Calculated properties

1. La$_3$ORh (space group No. 62): DFT (r2SCAN) cell volume V 481.2 Å³, number of formula units Z 4
2. SbSeU (space group No. 129): DFT (PBEsol) conventional cell volume (6 atoms) 141.7 Å³
3. Ag$_2$Cu$_3$Sr (space group No. 191): OFR2 unit-cell volume 106.0 Å³, number of atoms in the cell 6
4. AlMo$_2$TaW$_4$ (space group No. 123): DFT (r2SCAN) cell volume (8 atoms) 127.8 Å³
5. LaO$_6$TiV (space group No. 2): DFT (r2SCAN) unit-cell volume (36 atoms) 490.3 Å³
6. Cr2Ni3Pt3 (space group Pmmm): DFT (r2SCAN) cell volume 104.6 Å³, number of formula units Z 1, volume per atom 13.08 Å³
7. HfWO5 (space group Pmc21): DFT (PBE) conventional cell volume 275.1 Å³, number of atoms in the cell 14
8. titanium dioxide (space group No. 62): rSCAN unit cell volume (12 atoms) 200.2 Å³